First-principles data

| compound | space group | theory | result |
|---|---|---|---|
| TiNbCr4 | F-43m | MS-PBEl | volume of the unit cell (Z = 4) 320.5 Å³; volume per atom 13.35 Å³ |
| CsVW₂O₉ | Cccm | PBE+U | volume of the unit cell (Z = 4) 732.7 Å³ |